Simulation summary

| Formula | Space group | System | Functional | Remark | Specific surface energy [J/m2] |
|---|---|---|---|---|---|
| BaLa2ZnTe5 | I4/mcm | (112) surface | r²SCAN | perhaps lowered by a distortion | 0.54 |
| Lu₄GeSe₃ | I4/mmm | (100) face | r²SCAN | - | 0.67 |